Calculated properties

We ran r2SCAN+rVV10 on Sc2InCl5F2 (C2/m) and found that its mass per unit volume is 2.86 g cm⁻³, its E_compound − E_competing phases is 28 meV atom⁻¹ and its cohesive energy (E_coh) is 4.60 eV per atom.